First-principles data

With HSE06+SOC, we obtain for orthorhombic CdSiAsP in No. 24 a thermopower S (undoped, T = 900 K) of -325 uV/K.
Calculations on rock-salt ScN in Fm-3m with r2SCAN+SOC (remark: The undoped crystal's own electrons and holes change the coefficient by 10 μV/K or more up to 10¹⁹ per cm³ at 600 K and up to 10²⁰ at 900 K, and the second set's often at heavier doping and lower temperature too. Those values, of which some even have their sign reversed, hang on the gap, and on giving electrons and holes the same relaxation time. r2SCAN usually makes a gap too narrow. HSE06 gives these bands a gap of 0.91 eV) yield a thermopower S (undoped, T = 300 K) of -207 uV/K, a thermopower S (undoped, T = 600 K) of -113 uV/K and a thermopower S (undoped, T = 900 K) of -84 uV/K.
Calculations on rhombohedral TaCuF$_{6}$ in No. 148 with r2SCAN+SOC (remark: The undoped crystal's own electrons and holes change the coefficient by 10 μV/K or more up to 10¹⁹ per cm³ at 900 K, and the second set's often at heavier doping and lower temperature too. Those values hang on the gap, and on giving electrons and holes the same relaxation time. r2SCAN usually makes a gap too narrow. HSE06 gives these bands a gap of 2.69 eV; The holes are so heavy that they may hop rather than move in bands, which the calculation assumes) yield an intrinsic Seebeck coefficient along the a axis at 600 K of 147 uV/K, an intrinsic Seebeck coefficient along the a axis at 900 K of 106 uV/K, an undoped c-axis Seebeck coefficient at 600 K of 777 uV/K and an undoped c-axis Seebeck coefficient at 900 K of 523 uV/K.
Calculations on orthorhombic Bi$_{2}$ZnBa$_{2}$ in No. 72 with HSE06+SOC yield an intrinsic Seebeck coefficient along the a axis at room temperature of 57 uV/K, an intrinsic Seebeck coefficient along the a axis at 600 K of 68 uV/K, an intrinsic Seebeck coefficient along the a axis at 900 K of 65 uV/K, an intrinsic Seebeck coefficient along the b axis at room temperature of -18 uV/K, an intrinsic Seebeck coefficient along the b axis at 600 K of -27 uV/K and an intrinsic Seebeck coefficient along the b axis at 900 K of -34 uV/K.
With HSE06+SOC, we obtain for rhombohedral ZrHf$_{3}$S$_{8}$ in No. 166 a thermopower S (undoped, T = 900 K) of -229 uV/K.
With r2SCAN+SOC, we obtain for tetragonal AgYOTe in No. 129 a thermopower S (undoped, T = 900 K) of 219 uV/K.
Calculations on LiAs in P21/c with HSE06+SOC yield a thermoelectric power of the undoped crystal along its second-best conducting axis at 600 K of 271 uV/K, a thermoelectric power of the undoped crystal along its second-best conducting axis at 900 K of 255 uV/K, an intrinsic thermopower along the third most conductive direction at 600 K of -208 uV/K and an intrinsic thermopower along the third most conductive direction at 900 K of -155 uV/K.
Calculations on La4Ge3 in I-43d with r2SCAN+SOC (remark: The undoped crystal's own electrons and holes change the coefficient by 10 μV/K or more up to 10¹⁹ per cm³ at 300 K, up to 10²⁰ at 600 K and up to 10²⁰ at 900 K, and the second set's often at heavier doping and lower temperature too. Those values, of which some even have their sign reversed, hang on the overlap, and on giving electrons and holes the same relaxation time. r2SCAN can close a real gap. HSE06 gives these bands no gap) yield a thermopower S (undoped, T = 300 K) of -6 uV/K, a thermopower S (undoped, T = 600 K) of 38 uV/K and a thermopower S (undoped, T = 900 K) of 41 uV/K.
Calculations on orthorhombic Hg$_{2}$MgSe$_{3}$ in No. 44 with HSE06+SOC yield a thermopower S (undoped, T = 600 K) of -567 uV/K and a thermopower S (undoped, T = 900 K) of -372 uV/K.
With r2SCAN+SOC, we obtain for hexagonal SnCuLa$_{3}$Se$_{7}$ in No. 173 a thermopower S (undoped, T = 900 K) of -276 uV/K.